1. MnFe2 (Cmcm, #63): r2SCAN unit cell volume (12 atoms) 120.2 Å³